Simulation summary

Compound, Space group, Method, Result
tetragonal In4NAs2Sb, "I-4, tetragonal", PET-MAD-S 1.6 (machine-learned potential), unit cell volume (16 atoms) 414.1 Å³
triclinic Cu16Ga15RuSe24S8, "P1, triclinic", r²SCAN, unit cell volume 1338 Å³; number of atoms in the cell 64; volume per atom 20.91 Å³
NaY(O2)2, Fddd, HSE, unit cell volume (Z = 8) 599.0 Å³; volume per atom 12.48 Å³
cubic SiGe7, "P-43m, cubic", SCAN, unit cell volume 179.9 Å³; number of atoms in the cell 8
orthorhombic Ba6Au3SbAs2, "Immm, orthorhombic", PBE0-1/3, unit cell volume (Z = 2) 790.2 Å³
CrB-type NiB, -, r²SCAN, unit cell volume 63.20 Å³; number of atoms in the cell 8
orthorhombic Th2CI3, "Pbcn, orthorhombic", r2SCAN+D4, unit cell volume 863.3 Å³; number of atoms in the cell 24
NiNb2S4Se2, C2/m, rVV10, unit cell volume (Z = 2) 366.5 Å³
Rb2ScCl5, P4/mmm, SCAN+rVV10, unit cell volume (Z = 1) 249.8 Å³
tetragonal LuPO4, "I4_1/a, tetragonal", GGA-PBEsol, unit cell volume (Z = 4) 247.8 Å³
hexagonal ZrCoGa, "P-62m, hexagonal", r²SCAN, unit cell volume (9 atoms) 139.3 Å³; volume per atom 15.48 Å³
FeIrPt2, I4/mmm, r²SCAN, unit cell volume (Z = 2) 115.7 Å³
CrB-type YSi, -, r²SCAN, unit cell volume 173.8 Å³; number of atoms in the cell 8; volume per atom 21.73 Å³
orthorhombic CuGe2As3, "Imm2, orthorhombic", GGA-PBEsol, unit cell volume (12 atoms) 262.4 Å³
orthorhombic HoVB4, "Cmmm, orthorhombic", r²SCAN, unit cell volume (24 atoms) 237.4 Å³
orthorhombic CaRhZn, "Pnma, orthorhombic", r²SCAN, unit cell volume (12 atoms) 228.6 Å³
K8P2Po, Immm, r2SCAN+rVV10, unit cell volume 759.2 Å³; number of formula units Z 2
CaNiCuSi, R3m, r²SCAN, "unit cell volume (hexagonal axes, 12 atoms) 207.8 Å³"
rhombohedral YInO2, "R-3m, rhombohedral", r²SCAN, "unit cell volume (hexagonal axes, Z = 6) 430.3 Å³"
orthorhombic CsVO3, "Pbcm, orthorhombic", r²SCAN, unit cell volume 388.3 Å³; number of formula units Z 4
Ge6SnSSe6, R3m, HISS, "unit cell volume (hexagonal axes, 42 atoms) 1011 Å³; volume per atom 24.06 Å³"
Zr2ZnAl3, R-3m, AM05, unit cell volume (hexagonal axes) 305.4 Å³; number of formula units Z 3; volume per atom 16.97 Å³
monoclinic Rb2O6BrCl, "Cm, monoclinic", GGA-PBEsol, unit cell volume 349.7 Å³; number of atoms in the cell 20; volume per atom 17.49 Å³
Ir7Ni2, P-31m, GGA-PBEsol, unit cell volume 120.4 Å³; number of formula units Z 1